Compound & Symmetry & System & Method & Result \\
\hline
MgRuIrGa & F-43m, No. 216 & - & DFT-LDA & cell volume per atom 13.6 A^3/atom \\
Y$_4$NiAl$_{12}$ & Im-3m, No. 229 & - & r²SCAN & reflection dip wavelength λ$_{dip}$ 400 nm; R at the reflectance dip 56 % \\
Sr$_3$V$_2$H$_2$O$_5$ & Immm, No. 71 & (101)-oriented surface, outermost layer half a plane of Sr, subsurface H, Sr and O, from the bulk band edges & HSE & E$_{vac}$ − E$_{VBM}$ 2.94 eV \\
In4AlPBi4 & I-4m2 & - & GGA-PBEsol & frequency of the lowest Γ-point optical mode (negative values denote imaginary frequencies) 20.57 cm^-1 \\
Ru2TaIn & P4/mmm & - & r²SCAN & Ta quadrupolar coupling magnitude 787 MHz; highest pure quadrupole resonance frequency of tantalum 169 MHz; V$_{zz}$(In) -3.87 ×10²¹ V/m²; electric field gradient asymmetry η at the indium nucleus 0.00; In quadrupolar coupling magnitude 72.3 MHz; highest pure quadrupole resonance frequency of indium 12.0 MHz \\
MnInSn & I4mm, No. 107 & - & r2SCAN+SOC & DOS near E$_F$ (about ±0.2 eV) 0.479 states/eV per atom; highest spin magnetic moment among all atomic sites 3.776 Bohr magnetons; largest single-atom μ$_{orb}$ (magnitude) 0.016 Bohr magnetons \\
BaInAlTe$_4$ & P4/nbm, No. 125 & neutral vacant Al site, μ_Al at the Al-rich limit & r2SCAN+rVV10 & ΔE$_f$ without atomic relaxation 4.10 eV; change in total magnetic moment 1 Bohr magnetons \\
SrZnInAl2 & Imm2 & - & HSE & DOS near E$_F$ (about ±0.2 eV) 0.183 states/eV per atom \\